NbIr (Pmma), Cu substituting for Nb (site 2 of 2), site fraction 1/12
functional: r²SCAN
substitutional energy: 1.17 eV